First-principles data

Formula  Space group  Case  Method  Remark  Result
AgBiF4  P4/mmm  (001) surface, ending in half a plane of Ag over 2 F  r2SCAN  -  vertical relaxation of surface silver (negative towards the centre of the slab) -0.33 Å
HgCa<sub>2</sub>NSb  P4/mmm, No. 123  -  r2SCAN  -  wavenumber of the lowest-lying optical phonon at the Brillouin zone centre (negative if imaginary) 36.36 cm^-1
BaNiO2  Cmcm  at 300 K  r²SCAN+U  -  frequency ω at which the normalized cumulative κ<sub>L</sub> reaches 50% 188 cm^-1; frequency ω at which the normalized cumulative κ<sub>L</sub> reaches 90% 390 cm^-1
bcc niobium(110)/rhombohedral Bi<sub>2</sub>GeTe<sub>4</sub>(0001)  -  -  r²SCAN+rVV10 with HSE06 band edges  this method failed a lab check: a barrier's change between two metals on one substrate  E<sub>F</sub> − E<sub>v</sub> at the interface 0.763 eV
Ir<sub>3</sub>RuCa<sub>2</sub>Si<sub>4</sub>  P-4m2, No. 115  Sr on the Ca site, on 1 of 8 sublattice sites  LDA  doubtful: it includes the strain energy of another functional's geometry  energy of substitution 0.4 eV
In2Ge2S7  Fd-3m  at 6 GPa  PBEsol  -  mean atomic volume 19 Å³ per atom
HfCoPtIn  R3m  neutral Co vacancy, 32-atom cell  PBEsol  -  average nearest-neighbor outward relaxation at the defect site -0.012 Å; largest displacement of a host atom 0.015 Å
TiNiAs  Pnma  -  r2SCAN  -  Tc with μ* = 0.10 0.92 K; Tc with μ* = 0.16 0.14 K
Al<sub>3</sub>Gd<sub>2</sub>Ge<sub>4</sub>  Cmce, No. 64  -  r2SCAN  -  mean atomic volume 19 Å³ per atom
Sn<sub>2</sub>In<sub>3</sub>  P-3m1, No. 164  -  HSE06  -  wavenumber of the lowest-lying optical phonon at the Brillouin zone centre (negative if imaginary) 40.23 cm^-1
ordered MgSn<sub>0.5</sub>Ge<sub>0.5</sub>N<sub>2</sub>  Pc, No. 7  temperature: 900, bands: hse06, carriers: electrons, doping: 19  strained cells' stresses (r²SCAN)  -  longitudinal elastic modulus (AMSET input) 250 GPa
MgAgAl4  C2/m  -  r2SCAN  -  imaginary dielectric function ε<sub>2</sub> (interband only) at 0.5 eV 136; imaginary dielectric function ε<sub>2</sub> (interband only) at 0.75 eV 66; imaginary dielectric function ε<sub>2</sub> (interband only) at 1 eV 40; imaginary dielectric function ε<sub>2</sub> (interband only) at 1.25 eV 31; imaginary dielectric function ε<sub>2</sub> (interband only) at 1.5 eV 32; imaginary dielectric function ε<sub>2</sub> (interband only) at 2 eV 29